Simulation summary

SrCPH6I3 in Pm, #6 | r2SCAN shifted to the HSE06 gap | n(0) 1.80 | electronic contribution to the dielectric constant 3.24 | optical constant n at 589 nm 1.85 | long-wavelength Δn 0.033 | optical anisotropy Δn (589 nm) 0.037 | Abbe number (νd) 24
V6O11 in P-1, #2 | r2SCAN+U shifted to the HSE06 gap | n(0) 2.88 | electronic contribution to the dielectric constant 8.30 | optical constant n at 589 nm 3.36 | long-wavelength Δn 0.388 | optical anisotropy Δn (589 nm) 0.351 | direct optical absorption onset E_onset at 1 μm⁻¹ 1.56 eV